Computed values

CeIr3B [Pm-3m], (100) surface by DFT (r2SCAN) (remark: on the CeIr side of (100), next to Ce and Ir) -> energy barrier for dissociating gaseous N2 on the surface (r²SCAN) 0.04 eV, N2 dissociation barrier relative to the adsorbed molecule at the r2SCAN level 1.34 eV, r2SCAN saddle-point energy for N2 dissociation 0.04 eV, final-state energy for N2 dissociation onto adjacent sites (r2SCAN) -1.50 eV
CrB-type NiB, (100) face by DFT (r2SCAN) (remark: on (100), next to B and Ni) -> energy barrier for dissociating gaseous N2 on the surface (r²SCAN) 1.02 eV, N2 dissociation barrier relative to the adsorbed molecule at the r2SCAN level 0.61 eV, final-state energy for N2 dissociation onto adjacent sites (r2SCAN) -1.24 eV